* NbAu in P4/mmm: PET-OMat-S (machine-learned potential) shear modulus (Hill average) 69.77 GPa, Young's modulus (Hill average) 184.7 GPa, elastic constant C11 243.5 GPa, elastic constant C12 132.3 GPa, elastic constant C13 139.2 GPa, elastic constant C33 263.6 GPa
* kesterite copper cadmium germanium sulfide: PET-OMat-S (machine-learned potential) shear modulus (Hill average) 27.44 GPa, Young's modulus (Hill average) 72.49 GPa, elastic constant C11 89.51 GPa, elastic constant C12 54.54 GPa, elastic constant C13 57.07 GPa, elastic constant C33 91.08 GPa
* Rb2CuBi in Cmcm: PET-OMat-S (machine-learned potential) shear modulus (Hill average) 5.60 GPa, Young's modulus (Hill average) 14.81 GPa, Poisson's ratio (Hill average) 0.322, longitudinal speed of sound in a polycrystal 2.125 km/s, transverse speed of sound in a polycrystal 1.090 km/s, elastic Debye temperature 107.1 K
* Hg5ZnS4TeSe in Pm: PET-MAD-S 1.6 (machine-learned potential) shear modulus (Hill average) 14.78 GPa, Young's modulus (Hill average) 40.50 GPa, Poisson's ratio (Hill average) 0.370, longitudinal speed of sound in a polycrystal 3.151 km/s, transverse speed of sound in a polycrystal 1.432 km/s, elastic Debye temperature 160.3 K
* Y3IrNi2 in P4/mmm: MACE-MPA-0 (machine-learned potential) shear modulus (Hill average) 32.51 GPa, Young's modulus (Hill average) 87.25 GPa, elastic constant C11 140.4 GPa, elastic constant C12 71.97 GPa, elastic constant C13 63.68 GPa, elastic constant C33 148.9 GPa
* chalcopyrite zinc germanium arsenide in I-42d: r2SCAN shear modulus (Hill average) 44.64 GPa, Young's modulus (Hill average) 110.7 GPa, elastic constant C11 112.2 GPa, elastic constant C12 50.02 GPa, elastic constant C13 50.97 GPa, elastic constant C33 111.5 GPa
* PtNiAl2 in Cm: MACE-MPA-0 (machine-learned potential) shear modulus (Hill average) 52.47 GPa, Young's modulus (Hill average) 142.1 GPa, Poisson's ratio (Hill average) 0.353, longitudinal speed of sound in a polycrystal 4.985 km/s, transverse speed of sound in a polycrystal 2.373 km/s, elastic Debye temperature 332.0 K
* Mn3Ru in Pm-3m: PET-OMat-S (machine-learned potential) shear modulus (Hill average) 67.32 GPa, Young's modulus (Hill average) 173.0 GPa, elastic constant C11 174.7 GPa, elastic constant C12 113.8 GPa, elastic constant C44 113.6 GPa, Poisson's ratio (Hill average) 0.285
* zinc-blende strontium oxide in F-43m: r2SCAN shear modulus (Hill average) 13.90 GPa, Young's modulus (Hill average) 38.96 GPa, energy relative to the rocksalt structure 212.0 meV/atom, transverse speed of sound in a polycrystal 1.882 km/s, elastic Debye temperature 226.7 K [measured: SrO (Fm-3m): Young's modulus 146.9 GPa (240 K, Hill average of single-crystal elastic constants), transverse speed of sound 3.49 km/s (240 K, Hill average of single-crystal elastic constants); SrO (rock salt, Fm-3m): Debye temperature 438.5 K (296 K, from elastic constants, Hill average of single-crystal elastic constants, ultrasonic pulse); SrO (rocksalt, Fm-3m): shear modulus 59 GPa]
* In4Bi in P-3m1: MACE-MPA-0 (machine-learned potential) shear modulus (Hill average) 3.74 GPa, Young's modulus (Hill average) 10.80 GPa, elastic constant C11 39.42 GPa, elastic constant C12 31.93 GPa, elastic constant C13 25.84 GPa, elastic constant C33 41.79 GPa
* Co4Ni3Cu3 in P3m1: PET-OMat-S (machine-learned potential) shear modulus (Hill average) 73.81 GPa, Young's modulus (Hill average) 194.4 GPa, elastic constant C11 294.6 GPa, elastic constant C12 141.3 GPa, elastic constant C13 99.96 GPa, elastic constant C33 318.1 GPa
* NaRbLa2O4 in P-6m2: MACE-MPA-0 (machine-learned potential) (remark: doubtful: the cell is unstable against strain in DFT) shear modulus (Hill average) 15.97 GPa, Young's modulus (Hill average) 44.12 GPa, elastic constant C11 146.8 GPa, elastic constant C12 64.48 GPa, elastic constant C13 21.40 GPa, elastic constant C33 85.58 GPa